{"compound": "Sr2MgZn", "space_group": "#123", "method": "r2SCAN", "volume [Å3/atom]": 33.0}